Within PET-OMAD-S (machine-learned potential), B19 PtTi (Pmma) is found to have a conventional cell volume (Z = 2) of 60.26 Å³.
BeMg2ZnS4 (C2) was studied in hybrid DFT (HSE06), where its conventional cell volume (Z = 2) equals 313.6 Å³.
AlInO₃ (R3̄) was studied in DFT (r2SCAN), where its conventional cell volume (hexagonal axes) equals 315.3 Å³, its number of atoms in the cell equals 30 and its volume per atom equals 10.51 Å³.
Within DFT (PBEsol), Al₂MgTe₄ (P4/nbm) is found to have a conventional cell volume of 402.3 Å³, a number of atoms in the cell of 14 and a volume per atom of 28.73 Å³.
CdSO₄ (Cmcm) was studied in PET-MAD-S 1.6 (machine-learned potential), where its conventional cell volume equals 292.4 Å³ and its number of atoms in the cell equals 24.
Within r²SCAN+rVV10, TlRhCs₂H₆ (Fm3̄m) is found to have a conventional cell volume (Z = 4) of 653.2 Å³.
Within DFT (LDA), PbBr₂ (Cmce) (remark: doubtful: a label or description may not fit the structure that was computed) is found to have a conventional cell volume (12 atoms) of 403.7 Å³.
Within hybrid DFT (HSE06), MoNb₂Ta₃ (Cmmm) is found to have a conventional cell volume of 209.7 Å³, a number of atoms in the cell of 12 and a volume per atom of 17.47 Å³.